DFT results

InTa$_4$C$_2$P (space group P-6m2) | DFT-HSE06 | unit cell volume (8 atoms): 115.7 Å³
MgW2N4 (space group R-3m) | DFT-r2SCAN | unit cell volume (hexagonal axes, Z = 3): 201.8 Å³ | volume per atom: 9.610 Å³
Cu2Hg2N (space group P4/mmm) | DFT-PBE | unit cell volume: 88.96 Å³ | number of atoms in the cell: 5 | volume per atom: 17.79 Å³
Ga$_2$InN$_2$Sb (space group Imm2) | DFT-PBEsol | unit cell volume: 220.5 Å³ | number of formula units Z: 2
V$_2$MgO$_6$ (space group P-1) | r2SCAN+U | unit cell volume (27 atoms): 302.4 Å³
Sr2Ru4CuSb3 (space group P-4m2) | DFT-PBEsol | unit cell volume (Z = 1): 205.2 Å³
Al$_4$Tb$_3$PrCa$_4$Te$_{16}$ (space group P-1) | r2SCAN+rVV10 | unit cell volume (Z = 1): 989.2 Å³
AlGa$_2$Li$_3$O$_6$ (space group C2/m) | DFT-PBEsol | unit cell volume (24 atoms): 206.3 Å³